Computed values

Task: estimate the r²SCAN result for orthorhombic Ta3PdN (Cmcm).
Answer: principal EFG component V_zz at the N site 0.54 ×10²¹ V/m², asymmetry parameter η of the N EFG tensor 0.56, magnitude of e²qQ/h at the N site 0.268 MHz and position of the highest-frequency peak in the nitrogen NQR spectrum 0.238 MHz

Task: estimate the r2SCAN+rVV10 result for beta-iron(II) selenide (P4/nmm).
Answer: principal EFG component V_zz at the Fe site -3.99 ×10²¹ V/m², asymmetry parameter η of the Fe EFG tensor 0.47, principal EFG component V_zz at the Se site -1.56 ×10²¹ V/m² and asymmetry parameter η of the Se EFG tensor 0.96

Q: What does r²SCAN give for Ba3AgGa2 (Cmmm)?
A: The principal EFG component V_zz at the Ag site is -2.18 ×10²¹ V/m², the asymmetry parameter η of the Ag EFG tensor is 0.85, the principal EFG component V_zz at the Ga site is -1.32 ×10²¹ V/m², the asymmetry parameter η of the Ga EFG tensor is 0.48, the magnitude of e²qQ/h at the Ga site is 5.46 MHz and the position of the highest-frequency peak in the gallium NQR spectrum is 2.83 MHz.

Task: estimate the r²SCAN result for hexagonal rhenium diboride.
Answer: principal EFG component V_zz at the Re site -31.9 ×10²¹ V/m², asymmetry parameter η of the Re EFG tensor 0.00, magnitude of e²qQ/h at the Re site 1499 MHz, position of the highest-frequency peak in the rhenium NQR spectrum 450 MHz, principal EFG component V_zz at the B site -0.61 ×10²¹ V/m² and asymmetry parameter η of the B EFG tensor 0.00